Within DFT (PBEsol), B1 aluminium arsenide is found to have a conventional cell volume of 145.1 Å³ and a number of atoms in the cell of 8.
Pd13Si2 (P-1) was studied in DFT (r2SCAN), where its conventional cell volume equals 220.7 Å³ and its number of formula units Z equals 1.
Within MACE-MPA-0 (machine-learned potential), Au1 Fe1 Nd1 Si3 (P6̄m2) is found to have a conventional cell volume of 99.18 Å³, a number of formula units Z of 1 and a volume per atom of 16.53 Å³.
S2 Se2 Te3 Y4 (C2/m) was studied in r²SCAN+rVV10, where its conventional cell volume equals 628.1 Å³ and its number of atoms in the cell equals 22.
Within DFT (r2SCAN), Cd2 Hg4 S3 Se3 (P1) is found to have a conventional cell volume of 330.2 Å³, a number of atoms in the cell of 12 and a volume per atom of 27.52 Å³.
Within SevenNet-l3i5 (machine-learned potential), Ge1 Sn1 Te2 (R3̄m) is found to have a conventional cell volume (hexagonal axes) of 360.3 Å³ and a number of formula units Z of 3.
Within DFT (r2SCAN), La1 Mn1 Sb2 (P4/nmm) is found to have a conventional cell volume of 214.0 Å³ and a number of atoms in the cell of 8.
Al4 W1 (Cm) was studied in r²SCAN0, where its conventional cell volume equals 470.7 Å³ and its number of formula units Z equals 6.
divanadium nitride (Pnma) was studied in DFT (r2SCAN), where its conventional cell volume (Z = 4) equals 124.0 Å³.
Within MACE-MPA-0 (machine-learned potential), Hf1 N4 Ti3 (I4/mmm) is found to have a conventional cell volume (16 atoms) of 163.1 Å³.
Within DFT (r2SCAN), LuHfTaO6 (Pna21) is found to have a conventional cell volume of 438.8 Å³, a number of formula units Z of 4 and a volume per atom of 12.19 Å³.
Cu4SnP10 (R3m) was studied in MACE-MPA-0 (machine-learned potential), where its conventional cell volume (hexagonal axes) equals 817.0 Å³ and its number of atoms in the cell equals 45.
Within DFT (PBE), In1 N4 Sc2 Y1 (I4/mmm) is found to have a conventional cell volume of 205.9 Å³, a number of atoms in the cell of 16 and a volume per atom of 12.87 Å³.
Within DFT (PBEsol), Cl4 Li1 Mg1 Na1 (P2/m) is found to have a conventional cell volume of 150.0 Å³ and a number of formula units Z of 1.
Within r²SCAN+D3(BJ)-ATM, Cs4 O4 Rh1 (C2/m) is found to have a conventional cell volume (Z = 2) of 434.4 Å³.
AgZnF3 (Pm-3m) was studied in DFT (r2SCAN), where its conventional cell volume (Z = 1) equals 63.25 Å³.
Al2 Mg1 N4 Sn1 (I4̄) was studied in DFT (r2SCAN), where its conventional cell volume equals 192.0 Å³ and its number of atoms in the cell equals 16.
Within PET-MAD-S 1.6 (machine-learned potential), Si4GeC3 (P-43m) is found to have a conventional cell volume (Z = 1) of 100.3 Å³.
MgIn2S3 (P-3m1) was studied in DFT (PBEsol), where its conventional cell volume equals 122.8 Å³ and its number of formula units Z equals 1.
Ca1 Mn7 O24 Y8 (P1̄) was studied in r²SCANh, where its conventional cell volume (40 atoms) equals 456.8 Å³.
Within DFT (r2SCAN), Al1 Ni2 Ta1 (P6₃/mmc) is found to have a conventional cell volume of 106.4 Å³ and a number of atoms in the cell of 8.
Br2 Ca1 Cl2 Rb2 (I4/mmm) was studied in PET-MAD-S 1.6 (machine-learned potential), where its conventional cell volume equals 495.6 Å³ and its number of atoms in the cell equals 14.
Within DFT (PBEsol), Cu3 Ni2 Zr1 (P6/mmm) is found to have a conventional cell volume (Z = 1) of 77.45 Å³.
Ag1 Na2 P1 S4 (I4̄) was studied in DFT (LDA), where its conventional cell volume (16 atoms) equals 327.7 Å³ and its volume per atom equals 20.48 Å³.
Al1 Y1 Zn2 (Fm3̄m) was studied in DFT (PBEsol), where its conventional cell volume (16 atoms) equals 284.0 Å³.
Tb14As4Se15 (P1) was studied in r²SCAN+rVV10, where its conventional cell volume (33 atoms) equals 921.0 Å³.
lithium iodide (Fm3̄m) was studied in PBE+D3, where its conventional cell volume equals 209.1 Å³ and its number of atoms in the cell equals 8.
Within SevenNet-l3i5 (machine-learned potential), Al3 Ti2 W1 (R3̄m) is found to have a conventional cell volume (hexagonal axes) of 295.0 Å³, a number of atoms in the cell of 18 and a volume per atom of 16.39 Å³.
CsTbCdSe3 (Cmcm) was studied in RPBE, where its conventional cell volume equals 848.2 Å³ and its number of atoms in the cell equals 24.
Within MACE-MPA-0 (machine-learned potential), HAlO2 (Pmn21) is found to have a conventional cell volume of 58.36 Å³ and a number of formula units Z of 2.
As2 Ga5 P3 (R3m) was studied in PET-MAD-S 1.6+D3(BJ) (machine-learned potential), where its conventional cell volume (hexagonal axes, 30 atoms) equals 626.8 Å³.
Within MACE-MPA-0 (machine-learned potential), Co2 Ir1 Pd1 Si2 (P4̄m2) is found to have a conventional cell volume of 82.99 Å³ and a number of formula units Z of 1.